First-principles data

BiIn₂Ag₃O₆ (#12) / r2SCAN+rVV10 / volume of the conventional unit cell (Z = 2) 375.4 Å³ / volume per atom 15.64 Å³
Mn₂GeCl₆ (#162) / LDA / volume of the conventional unit cell 195.2 Å³ / number of formula units Z 1